Formula  Space group  Method  Remark  Result
Ba4Ga4SnSe12  P-421c  HSE06+D3  -  unit cell volume (42 atoms) 1164 Å³; volume per atom 27.71 Å³
Ga₃Co₂Mn  P4/mmm  MS1  doubtful  cell volume V (Z = 1) 72.39 Å³
Mo₃WN₄  C2/m  PET-OMAD-S (machine-learned potential)  -  unit cell volume 157.3 Å³; number of atoms in the cell 16
YLi₂NaSb₂  P-3m1  MACE-MPA-0 (machine-learned potential)  -  volume of the unit cell 137.6 Å³; number of atoms in the cell 6
antiferrodistortive STO  -  rigid-ion Morse (force field)  doubtful  conventional cell volume (20 atoms) 241.4 Å³
Sr2HfTiO6  Pmm2  DFT-r2SCAN  -  cell volume 130.2 Å³; number of formula units Z 1
PaIr2BeB  I4mm  DFT-r2SCAN  -  unit cell volume (10 atoms) 140.8 Å³
AlNaSiSe₄  I-4  SevenNet-0 (machine-learned potential)  -  unit-cell volume 378.0 Å³; number of atoms in the cell 14
Au₅Mo  Cmmm  DFT-HSE06  not the ground state  conventional cell volume 212.7 Å³; number of atoms in the cell 12
Nb2CoCuSn2  P3m1  DFT-PBEsol  -  cell volume 98.59 Å³; number of formula units Z 1
Al₄PbBaO₈  Pm  SevenNet-l3i5 (machine-learned potential)  -  cell volume V 212.0 Å³; number of atoms in the cell 14
NbSiC  P4/nmm  DFT-PBEsol  -  cell volume (Z = 2) 70.40 Å³; volume per atom 11.73 Å³